First-principles data

Y3MgAgAu2Ga2 in Amm2, No. 38 was studied in r²SCAN, where its spectral width of the hyperbolic regime equals 0.00 eV and its interband ε_2 averaged over 800–2500 nm equals 33.
Sr2ZrTaO6 in C2/m was studied in r²SCAN, where its spectral width of the hyperbolic regime equals 0.00 eV and its interband ε_2 averaged over 800–2500 nm equals 0.07.
Within r²SCAN, Y2Pt4ZnSi3 in P-4m2, No. 115 is found to have a spectral width of the hyperbolic regime of 0.00 eV and an interband ε_2 averaged over 800–2500 nm of 30.
Within r²SCAN, Zr2PtAl in Amm2, No. 38 is found to have a spectral width of the hyperbolic regime of 0.00 eV and an interband ε_2 averaged over 800–2500 nm of 34.
Within r²SCAN, CaScAuZn in P4mm, No. 99 is found to have a spectral width of the hyperbolic regime of 0.00 eV and an interband ε_2 averaged over 800–2500 nm of 29.
La2Mg4PdPt in Amm2 was studied in r²SCAN, where its spectral width of the hyperbolic regime equals 0.00 eV and its interband ε_2 averaged over 800–2500 nm equals 35.
SrCa4Sn15 in P4/mmm was studied in r²SCAN, where its spectral width of the hyperbolic regime equals 0.00 eV and its interband ε_2 averaged over 800–2500 nm equals 93.
Within r²SCAN, Ti2V2Co in I4/mmm is found to have a spectral width of the hyperbolic regime of 0.00 eV and an interband ε_2 averaged over 800–2500 nm of 42.
TiTa5W6 in Immm, No. 71 was studied in r²SCAN, where its spectral width of the hyperbolic regime equals 0.00 eV and its interband ε_2 averaged over 800–2500 nm equals 20.
LaSn2 in Cmmm, No. 65 was studied in r²SCAN, where its spectral width of the hyperbolic regime equals 0.00 eV and its interband ε_2 averaged over 800–2500 nm equals 38.
Within r²SCAN, Ba3LaAl8 in R3m, No. 160 is found to have a spectral width of the hyperbolic regime of 0.00 eV and an interband ε_2 averaged over 800–2500 nm of 44.
La2MgPd in P4/mmm, No. 123 was studied in r²SCAN, where its spectral width of the hyperbolic regime equals 0.00 eV and its interband ε_2 averaged over 800–2500 nm equals 33.
Within r²SCAN, Ba3Ag2In in Cmmm, No. 65 is found to have a spectral width of the hyperbolic regime of 0.00 eV and an interband ε_2 averaged over 800–2500 nm of 29.
Sr2PtSn6 in Amm2 was studied in r²SCAN, where its spectral width of the hyperbolic regime equals 0.04 eV and its interband ε_2 averaged over 800–2500 nm equals 26.
Within r²SCAN, LaIrPdGe2 in P4/nmm, No. 129 is found to have a spectral width of the hyperbolic regime of 0.00 eV and an interband ε_2 averaged over 800–2500 nm of 41.
Rh2TaIn in P4/mmm was studied in r²SCAN, where its spectral width of the hyperbolic regime equals 0.00 eV and its interband ε_2 averaged over 800–2500 nm equals 30.
Sr2Au3Al6 in P-62m, No. 189 was studied in r²SCAN, where its spectral width of the hyperbolic regime equals 0.00 eV and its interband ε_2 averaged over 800–2500 nm equals 51.
CaMg5In6 in Immm, No. 71 was studied in r²SCAN, where its spectral width of the hyperbolic regime equals 0.00 eV and its interband ε_2 averaged over 800–2500 nm equals 41.
BaNi2SbAs in I4mm, No. 107 was studied in r²SCAN, where its spectral width of the hyperbolic regime equals 0.00 eV and its interband ε_2 averaged over 800–2500 nm equals 18.
Within r²SCAN, ordered Ba0.5Sr0.5Rh2Sn in P-6m2, No. 187 is found to have a spectral width of the hyperbolic regime of 0.00 eV and an interband ε_2 averaged over 800–2500 nm of 28.
Within r²SCAN, Hf3AuIn2 in P4/mmm is found to have a spectral width of the hyperbolic regime of 0.00 eV and an interband ε_2 averaged over 800–2500 nm of 39.
triiron silicide in Immm, No. 71 was studied in r²SCAN, where its spectral width of the hyperbolic regime equals 0.00 eV and its interband ε_2 averaged over 800–2500 nm equals 30.
Within r²SCAN, SrIrAl5 in P4/mmm, No. 123 is found to have a spectral width of the hyperbolic regime of 0.00 eV and an interband ε_2 averaged over 800–2500 nm of 27.
Ca2Pt4Zn3 in Cmce, No. 64 was studied in r²SCAN, where its spectral width of the hyperbolic regime equals 0.00 eV and its interband ε_2 averaged over 800–2500 nm equals 45.